Computed values

melilite Sr2CoSi2O7
functional: r2SCAN+U
unit cell volume: 333.6 Å³
number of formula units Z: 2

orthorhombic RuTeS in Pmn21
functional: r2SCAN+rVV10
unit cell volume: 114.2 Å³
number of formula units Z: 2
volume per atom: 19.03 Å³